First-principles data

Formula & Space group & Functional & Result \\
\hline
CaCoB₁₄ & No. 74 & r2SCAN & mean atomic volume 7.9 Å^3/atom \\
Ni₃Ag₃Ga₂ & No. 47 & r2SCAN & incompressibility 144 GPa \\